DFT results

According to BLYP, skutterudite CeFe4P12 has a Ce spin moment of 0.00 μB.
According to hybrid DFT (HSE06), CeIr2 in Fd-3m has a Ce spin moment of 1.01 μB.